DFT results

Hf2Ti2Mn3Ir (Pmmm) | PBEsol+DMFT | electronic specific heat coefficient C_el/T 23.096 mJ/(mol K²)
MoGeSi (C2/c) | PBEsol+DMFT | electronic specific heat coefficient C_el/T 1.719 mJ/(mol K²)
manganese mononitride (MnN) (I4/m) | PBEsol+DMFT | electronic specific heat coefficient C_el/T 4.870 mJ/(mol K²)
RuIr5 (Cmmm), biaxial ε_∥ = +2%, (001) plane | PBEsol+DMFT | electronic specific heat coefficient C_el/T 13.536 mJ/(mol K²)